At the r2SCAN level, YHfCu2 in P4/mmm shows a reflectance at 450 nm of 42 %, a reflectance at 550 nm of 46 %, a reflectance at 633 nm of 46 % and a reflectance at 650 nm of 48 %.
At the r2SCAN level, CuAu5Bi in P4/mmm, no. 123 shows a reflectance at 450 nm of 61 %, a reflectance at 550 nm of 69 %, a reflectance at 633 nm of 70 % and a reflectance at 650 nm of 71 %.
According to r2SCAN, Ni3AuGa2 in P4/mmm, no. 123 has a reflectance at 450 nm of 44 %, a reflectance at 550 nm of 54 %, a reflectance at 633 nm of 60 % and a reflectance at 650 nm of 61 %.
According to r2SCAN, YMgAg in Pnma, no. 62 has a reflectance at 450 nm of 53 %, a reflectance at 550 nm of 64 %, a reflectance at 633 nm of 70 % and a reflectance at 650 nm of 70 %.